{"compound": "tetragonal CuMg2AlTe4", "space_group": "#121", "system": "wavelength: 355, thickness: 2000, diameter: 80, bias: 5, gap: HSE06, bands: semilocal", "method": "AMSET (on r²SCAN's bands)", "mobility of electrons in the photodiode [cm²/(V s)]": 410.2, "mobility of holes in the photodiode [cm²/(V s)]": 43.5}